Calculations on BAlP2 (No. 160) with PBEsol yield a crystal density of 2.615 g/cm3, an average distance from each atom to its closest neighbor of 2.076 angstrom, a lattice constant a of 3.505 angstrom, a unit-cell edge length c of 17.86 angstrom and an average nearest-neighbor distance at the 4-coordinate B site of 2.075 angstrom.
In the lab, BeAl2O4 (Pnma) shows a density of 3.76 g/cm³. Calculations on BeAl2O4 (P-3m1) with r2SCAN yield a crystal density of 3.68 g/cm3, an energy above the convex hull of competing phases of 60 meV/atom and an E_coh of 6.36 eV per atom.
Calculations on NaAlH2 (No. 12) with r2SCAN yield a crystal density of 1.21 g/cm3, an energy above the convex hull of competing phases of 77 meV/atom and an E_coh of 2.48 eV per atom.
Calculations on LiCaAlAs2 (No. 156) with r2SCAN yield a crystal density of 3.52 g/cm3, an energy above the convex hull of competing phases of -7 meV/atom and an E_coh of 3.60 eV per atom.
With r2SCAN, we obtain for LiScGe (No. 189) a crystal density of 3.95 g/cm3, an energy above the convex hull of competing phases of -57 meV/atom, an E_coh of 3.90 eV per atom and a N(E_F) of 0.08 per eV per atom.
With r2SCAN, we obtain for ilmenite-type TiSnO3 (R-3) a crystal density of 4.43 g/cm3 and an E_coh of 5.84 eV per atom.
With r2SCAN, we obtain for CaYCo4B4 (No. 123) a crystal density of 5.61 g/cm3, an energy above the convex hull of competing phases of 3 meV/atom, an E_coh of 5.42 eV per atom and a N(E_F) of 0.32 per eV per atom.
Calculations on AgP4Br (No. 2) with r2SCAN yield a crystal density of 3.75 g/cm3 and an E_coh of 3.10 eV per atom.